| Compound | Space group | Method | Result |
|---|---|---|---|
| triclinic C$_{14}$H$_{16}$CoN$_6$O$_4$S$_2$ | No. 2 | r²SCAN+rVV10 | mean Bader effective charge Q$_B$ of Co 1.44 e; mean Bader effective charge Q$_B$ of C 0.45 e; mean Bader effective charge Q$_B$ of O -1.25 e; mean Bader effective charge Q$_B$ of N -1.35 e; mean Bader effective charge Q$_B$ of H 0.32 e; mean Bader effective charge Q$_B$ of S 0.12 e |
| hexagonal GdCo$_5$ | No. 191 | DFT-r2SCAN | mean Bader effective charge Q$_B$ of Gd 1.47 e; mean Bader effective charge Q$_B$ of Co -0.29 e |
| trigonal RbCaScCl$_6$ | No. 163 | r²SCAN+rVV10 | mean Bader effective charge Q$_B$ of Rb 0.89 e; mean Bader effective charge Q$_B$ of Ca 1.60 e; mean Bader effective charge Q$_B$ of Sc 2.03 e; mean Bader effective charge Q$_B$ of Cl -0.75 e |
| orthorhombic Zn$_3$As$_2$O$_6$ | No. 55 | DFT-r2SCAN | mean Bader effective charge Q$_B$ of Zn 1.36 e; mean Bader effective charge Q$_B$ of As 1.78 e; mean Bader effective charge Q$_B$ of O -1.27 e |
| tetragonal La$_2$Pt$_4$CuSi$_3$ | No. 115 | DFT-r2SCAN | mean Bader effective charge Q$_B$ of La 1.67 e; mean Bader effective charge Q$_B$ of Pt -1.40 e; mean Bader effective charge Q$_B$ of Cu 0.12 e; mean Bader effective charge Q$_B$ of Si 0.71 e |
| hexagonal ordered Zr$_2$Sn$_{0.5}$Si$_{0.5}$C | No. 187 | DFT-r2SCAN | mean Bader effective charge Q$_B$ of Zr 1.65 e; mean Bader effective charge Q$_B$ of Sn -0.99 e; mean Bader effective charge Q$_B$ of Si -1.24 e; mean Bader effective charge Q$_B$ of C -2.18 e |
| tetragonal La$_2$MgZn$_4$Ge$_3$ | No. 115 | DFT-r2SCAN | mean Bader effective charge Q$_B$ of La 1.42 e; mean Bader effective charge Q$_B$ of Mg 1.45 e; mean Bader effective charge Q$_B$ of Zn -0.33 e; mean Bader effective charge Q$_B$ of Ge -0.99 e |
| orthorhombic Ca$_2$InBi$_5$ | No. 65 | r²SCAN+rVV10 | mean Bader effective charge Q$_B$ of Ca 1.36 e; mean Bader effective charge Q$_B$ of In -0.03 e; mean Bader effective charge Q$_B$ of Bi -0.54 e |
| RbKNbF6 | P-31c | DFT-r2SCAN | mean Bader effective charge Q$_B$ of Rb 0.93 e; mean Bader effective charge Q$_B$ of K 0.92 e; mean Bader effective charge Q$_B$ of Nb 2.71 e; mean Bader effective charge Q$_B$ of F -0.76 e |
| Sr2CaP2 | Ibam | r²SCAN+rVV10 | mean Bader effective charge Q$_B$ of Sr 1.42 e; mean Bader effective charge Q$_B$ of Ca 1.33 e; mean Bader effective charge Q$_B$ of P -2.09 e |
| Mg4Pt2Cu | R-3m | DFT-r2SCAN | mean Bader effective charge Q$_B$ of Mg 1.56 e; mean Bader effective charge Q$_B$ of Pt -2.84 e; mean Bader effective charge Q$_B$ of Cu -0.58 e |
| tetragonal BaPdSn$_3$ | No. 107 | DFT-r2SCAN | mean Bader effective charge Q$_B$ of Ba 1.26 e; mean Bader effective charge Q$_B$ of Pd -0.86 e; mean Bader effective charge Q$_B$ of Sn -0.13 e |
| rhombohedral Fe$_2$(SeO$_4$)$_3$ | No. 148 | r²SCAN+U | mean Bader effective charge Q$_B$ of Fe 2.07 e; mean Bader effective charge Q$_B$ of Se 3.05 e; mean Bader effective charge Q$_B$ of O -1.11 e |
| orthorhombic PuOsB$_4$ | No. 55 | DFT-r2SCAN | mean Bader effective charge Q$_B$ of Pu 1.54 e; mean Bader effective charge Q$_B$ of Os -0.03 e; mean Bader effective charge Q$_B$ of B -0.38 e |
| trigonal KYCu$_2$P$_2$ | No. 164 | DFT-r2SCAN | mean Bader effective charge Q$_B$ of K 0.76 e; mean Bader effective charge Q$_B$ of Y 1.82 e; mean Bader effective charge Q$_B$ of Cu -0.02 e; mean Bader effective charge Q$_B$ of P -1.27 e |
| cubic YScMg$_4$ | No. 216 | DFT-r2SCAN | mean Bader effective charge Q$_B$ of Y 1.16 e; mean Bader effective charge Q$_B$ of Sc 1.03 e |